DFT results

[HSE06] monoclinic HfO2 [P21/c], S on O's site next to interstitial F (remark: S_O–F_i(+6) can rearrange into a lower defect; S_O–F_i(+6) may not be converged; S_O–F_i can rearrange into a lower defect; S_O(+8) may not be converged; F_i(+1) can rearrange into a lower defect; F_i can rearrange into a lower defect): complex binding energy (positive if bound) for Fermi level at the host's own trapped hole's level = 0.93 eV
[HSE06] HfSiO4 [I41/amd], Al on Si's site next to F on O's site: complex binding energy (positive if bound) for E_F at the VBM = 0.48 eV, complex binding energy (positive if bound) for E_F at midgap = 1.12 eV, complex binding energy (positive if bound) for neutral defects = 6.70 eV
[r²SCAN] diamond cubic Si [Fd-3m], Ga on Si's site next to interstitial Na: complex binding energy (positive if bound) for (Ga_Si–Naᵢ)⁰ from Ga_Si⁻¹ + Naᵢ⁺¹ = 0.61 eV
[r²SCAN] baddeleyite (ZrO₂), calcium–chlorine defect pair (Ca_Zr–Cl_O) (remark: the host may rearrange around Ca_Zr–Cl_O(+3); Ca_Zr–Cl_O(+3) may not be converged; the host may rearrange around Ca_Zr(0); the host may rearrange around Cl_O(+3)): complex binding energy (positive if bound) for (Ca_Zr–Cl_O)⁺³ from Ca_Zr⁰ + Cl_O⁺³ = 0.84 eV